First-principles data

crystal	symmetry	case	functional	result
ZrTaHf2S8	P3m1	-	rVV10	elastic stiffness c33 45.99 GPa; elastic stiffness c44 11.16 GPa; Hill-averaged Poisson ratio 0.238
spinel Sc2MgSe4	Fd-3m	Zr_Sc	DD-RSH-CAM	(0/1+) donor level above the valence band 2.05 eV; (0/1+) donor level below the conduction band 0.43 eV